Calculated properties

Q: What does r2SCAN+rVV10 with HSE06 band edges give for ZnHgMg$_2$Se$_4$ in I$\bar{4}$2m?
A: The p-type pinning energy E$_{pin}$(p) − E$_{VBM}$ is 0.16 eV and the n-type doping limit below the CBM is -0.08 eV.